compound  space group  functional  result
Bi4PO4Cl  C2/m  MACE-MPA-0 (machine-learned potential)  unit cell volume (20 atoms) 404.8 Å³; volume per atom 20.24 Å³
BaSrRu4Ge2AsP  Amm2  HSE06  cell volume V 393.3 Å³; number of formula units Z 2
LiCoFe4O8  R3m  r2SCAN  unit cell volume (hexagonal axes, Z = 3) 411.2 Å³
Pd2CuAl4  R-3m  SevenNet-0 (machine-learned potential)  unit cell volume (hexagonal axes) 323.2 Å³; number of formula units Z 3
Gd2PtAl4Si2  I4/mmm  PET-OMat-S (machine-learned potential)  unit cell volume 347.3 Å³; number of atoms in the cell 18
Sr2ZrSnO6  I4/m  PBE  unit cell volume 279.6 Å³; number of formula units Z 2; volume per atom 13.98 Å³
ScIr2In  Fm-3m  TPSS  unit cell volume 265.1 Å³; number of formula units Z 4; volume per atom 16.57 Å³
Fe5Ga  Cmmm  r2SCAN  unit-cell volume (Z = 2) 145.1 Å³
In2AsBi  P-4m2  vdW-DF  unit cell volume 120.5 Å³; number of atoms in the cell 4
BiInO2  R-3m  r²SCAN+rVV10  unit cell volume (hexagonal axes, 12 atoms) 199.4 Å³
K2SnSb2  Ibam  r²SCAN+rVV10  unit cell volume 788.0 Å³; number of formula units Z 4
stannite-type Cu2ZnSiTe4  -  r2SCAN  unit-cell volume (16 atoms) 425.3 Å³